Simulation summary

r2SCAN+rVV10 with HSE06 band edges run on ordered Sb₂Se₀.₇₅S₂.₂₅ (#2), substitutional N impurity at the S site, site 2i at 0.48 0.81 0.21, in the growth that favours it most (remark: further charges may be stable) finished: formation energy with Fermi level at valence band top (charge +3) = 1.64 eV, formation energy with Fermi level at valence band top (charge +2) = 2.14 eV, formation energy with Fermi level at valence band top (charge +1) = 2.55 eV, formation energy with Fermi level at valence band top (charge -1) = 3.09 eV
r2SCAN meta-GGA run on CuMoTi₂ (#123) finished: field gradient Vzz (Ti) = 2.08 ×10²¹ V/m², field gradient's asymmetry (Ti) = 0.00, quadrupole coupling size (Ti) = 12.4 MHz, highest NQR line (Ti) = 2.66 MHz, field gradient Vzz (Mo) = 8.63 ×10²¹ V/m², field gradient's asymmetry (Mo) = 0.00
r2SCAN+U+rVV10 shifted to the HSE06 gap run on Cl₅CrCs₂ (#123) finished: onset of direct absorption at 1 per μm = 3.54 eV, calculated onset above band gap = 0.48 eV, onset of direct absorption at 10 per μm = 3.67 eV, direct absorption at 589 nm = 0.00 per μm, efficiency of an ideal solar cell 0.5 μm thick by direct absorption = 1.4 %
r2SCAN+rVV10 shifted to the HSE06 gap run on BaBiCa₂Na₃Sb₂ (#38) finished: refractive index at 589 nm (along a) = 3.89, refractive index at 589 nm (along b) = 4.29, refractive index at 589 nm (along c) = 4.10
SCAN+rVV10 run on Ag₃AuSr₄ (#25), on the lattice of Sr4AuZn3 finished: density of states within about 0.2 eV of the Fermi level = 0.580 states/eV per atom
DFT (PBEsol) run on CaCo₂Ge₂Y (#164) finished: formation energy = -0.5 eV/atom
r2SCAN+U run on MnO₆Sr₂Ta (#12) finished: nearest neighbours (Mn–O) = 1.91 Å, nearest neighbours (Ta–O) = 1.92 Å, nearest neighbours (Sr–O) = 2.52 Å
r2SCAN meta-GGA run on CaO₈Zn₇ (#156) finished: lattice thermal conductivity along a at 300 K by the Boltzmann equation in r2SCAN = 12.16 W/(m K), lattice thermal conductivity along b at 300 K by the Boltzmann equation in r2SCAN = 12.16 W/(m K), lattice thermal conductivity along c at 300 K by the Boltzmann equation in r2SCAN = 13.64 W/(m K), free path beyond which half of the heat is carried at 300 K by the Boltzmann equation in r2SCAN = 36.9 nm, mean lattice thermal conductivity with one isotope of each element at 300 K by the Boltzmann equation in r2SCAN = 13.30 W/(m K), share of the heat-carrying phonons' scattering that is by four-phonon collisions at 300 K by the Boltzmann equation in r2SCAN = 10.6 %